| compound | symmetry | theory | remark | magnetic moment [μB/formula unit] |
|---|---|---|---|---|
| gamma′-Ni3Al | Pm-3m | optB86b-vdW | - | 0.72 |
| Ba2Pt | R-3m, no. 166 | r2SCAN | - | 0.00 |
| CoGaAl | Cmcm, no. 63 | r2SCAN | - | 0.00 |
| ZrFe3 | P-4m2 | r2SCAN | - | 6.25 |
| KMg2(BF4)F4 | C2/m | r2SCAN | - | 0.00 |
| AgScSn2S6 | R3, no. 146 | r2SCAN | - | 0.00 |
| NaCuPd2O4 | P42/mmc, no. 131 | r2SCAN | - | 0.00 |
| cryolite-type Na3DyCl6 | P21/c | PBE | 4f moments left out | 0.00 |
| Sr3Ni2O5F2 | I4/mmm, no. 139 | PBE+U | other calculations of this phase find no net moment | 2.00 |
| NaTl2RhF6 | Fm-3m, no. 225 | r2SCAN | - | 0.00 |
| LiSrLa3FeO8 | Amm2, no. 38 | r2SCAN+U | - | 0.00 |
| Sc2MnCo2Al | C2/m, no. 12 | PBEsol | another spin order may be lower | 2.81 |
| Nd2Se3 | P-3m1, no. 164 | PW91 | another spin order may be lower | 6.0 |
| CsCrBr3 | C2/c, no. 15 | r2SCAN+rVV10 | - | 0.00 |
| TiTa2O7 | P-1 | HSE06 | - | 0.00 |
| B2 HfCo | - | PBEsol | - | 0.5 |